## Ta3B2 in P4/mbm, F substituting for B, 1 in 12
DFT (PBEsol) results
average DOS within approximately ±0.4 eV of the Fermi level: 0.289 states/eV per atom

## ScHfMn4 in F-43m, No. 216, substitutional vanadium impurity at the manganese site, 1 of 16 replaced
DFT (r2SCAN) results
remark: doubtful
average DOS within approximately ±0.4 eV of the Fermi level: 0.808 states/eV per atom
spin polarization near EF: -1.54 %
cell spin magnetic moment: 11.32 μB
maximum atom-resolved spin moment: 2.330 μB

## TaNb2Ge6 in C222, Bi substituting for Ge (next to 5 Ge, 2 Nb and 3 Ta), 16.7% Bi
DFT (r2SCAN) results
average DOS within approximately ±0.4 eV of the Fermi level: 0.358 states/eV per atom

## Nb6MnAl in Pm-3, No. 200, substitutional cobalt impurity at the manganese site (Co_Mn), 1 of 4 replaced
DFT (PBEsol) results
average DOS within approximately ±0.4 eV of the Fermi level: 0.810 states/eV per atom

## PdPtAgGa in I4/mmm, No. 139
DFT (r2SCAN) results
average DOS within approximately ±0.4 eV of the Fermi level: 0.260 states/eV per atom
Γ-point frequency of the computational cell's topmost phonon branch: 223.7 cm-1
enthalpy of mixing ΔH_mix from the P4/mmm end members Pt2AgGa and Pd2AgGa: -15.60 meV atom⁻¹

## LaThSe4Cl4 in C2, No. 5
r2SCAN+D3(BJ) results
average DOS within approximately ±0.4 eV of the Fermi level: 0.128 states/eV per atom
Γ-point frequency of the computational cell's topmost phonon branch: 315.5 cm-1

## Ca2HfPt7P3 in I-4m2, No. 119, neutral platinum vacancy defect (Vac_Pt) (site 4 of 4), 26 atoms/cell
DFT (PBEsol) results
average DOS within approximately ±0.4 eV of the Fermi level: 0.328 states/eV per atom

## MgLa2Zn3Al4 in C222, No. 21, substitutional gallium impurity at the aluminum site (Ga_Al) (site 1 of 3), 1 of 12 replaced
WC results
average DOS within approximately ±0.4 eV of the Fermi level: 0.340 states/eV per atom

## Y4CoPtPd in P2/m
HSEsol+SOC results
average DOS within approximately ±0.4 eV of the Fermi level: 0.464 states/eV per atom

## ZrAgPdSn in F-43m, No. 216
SCAN results
average DOS within approximately ±0.4 eV of the Fermi level: 0.352 states/eV per atom

## Y2Fe2In in Cmmm
OFR2 results
average DOS within approximately ±0.4 eV of the Fermi level: 0.900 states/eV per atom

## TiCoGe in P31m, Sb substituting for Ge (next to 6 Co and 3 Ti), 1 in 9
hybrid DFT (HSE06) results
average DOS within approximately ±0.4 eV of the Fermi level: 0.283 states/eV per atom
spin polarization near EF: -26.66 %
cell spin magnetic moment: 9.258 μB
maximum atom-resolved spin moment: 1.710 μB